Calculated properties

Q: What does r²SCAN give for monoclinic Al12Mg16Sn [Cm]?
A: The 3p-projected local density of states at the Fermi level per eV per aluminum atom is 0.33, the 5s-projected local density of states at the Fermi level per eV per tin atom is 0.14 and the 5p-projected local density of states at the Fermi level per eV per tin atom is 0.43.

Q: What does r²SCAN give for Sc4Ru7Si6 [Im-3m]?
A: The 3d-projected local density of states at the Fermi level per eV per scandium atom is 0.24, the 4d-projected local density of states at the Fermi level per eV per ruthenium atom is 1.00 and the 3p-projected local density of states at the Fermi level per eV per silicon atom is 0.24.

Q: What does r2SCAN+rVV10 give for triclinic AgI2Se6 [P-1]?
A: The 4d-projected local density of states at the Fermi level per eV per silver atom is 0.73, the 4p-projected local density of states at the Fermi level per eV per selenium atom is 0.38 and the 5p-projected local density of states at the Fermi level per eV per iodine atom is 0.79.

Task: estimate the r²SCAN result for Ba3RhCu [P21/m].
Answer: 5d-projected local density of states at the Fermi level per eV per barium atom 0.40, 4d-projected local density of states at the Fermi level per eV per rhodium atom 0.23 and 3d-projected local density of states at the Fermi level per eV per copper atom 0.041